DFT results

[DFT (PBE)] RuNi [Pm-3m]: unit-cell volume = 24.81 Å³, number of atoms in the cell = 2
[DFT (r2SCAN)] willemite (zinc silicate): unit cell volume (hexagonal axes) = 1564 Å³, number of atoms in the cell = 126
[DFT (r2SCAN)] Fe₄Ni₃ [P-1]: cell volume = 158.2 Å³, number of atoms in the cell = 14
[PBE+U] V2Ru2O7 [Fd-3m]: cell volume = 928.4 Å³, number of atoms in the cell = 88, volume per atom = 10.55 Å³